Crystal  Space group  Method  Result
Ir2MnAl  P4/mmm  PBEsol  unit cell volume 53.95 Å³; number of atoms in the cell 4
Mg3S2Se  P3m1  PBEsol  volume of the conventional unit cell (Z = 2) 284.0 Å³